DFT-HSE06 run on Cs12Ag5Bi6CuBr36 (C2/m, No. 12) finished: unit-cell volume = 4458 Å³, number of atoms in the cell = 120
optB88-vdW run on wurtz-stannite MgCu2SiSe4 finished: unit-cell volume = 369.9 Å³, number of formula units Z = 2
SevenNet-l3i5 (machine-learned potential) run on SrPbHfTiO6 (Pmmm, No. 47) finished: unit-cell volume = 133.4 Å³, number of formula units Z = 1
DFT-r2SCAN run on Sc3Co2PdAg3Zn3 (Imm2) finished: unit-cell volume (24 atoms) = 384.3 Å³